First-principles data

- LiBiO2 (P4/nmm): r2SCAN+rVV10 density 7.50 g/cm³, energy above competing phases 61 meV/atom, cohesive energy 4.04 eV/atom
- GaRu₂Ta₃ (P4/mmm): PBEsol density 14.22 g/cm³, mean distance to the nearest neighbour 2.730 Å, lattice constant a 2.967 Å, lattice constant c 10.81 Å, mean distance from the Ga site to its 12 nearest neighbours 2.900 Å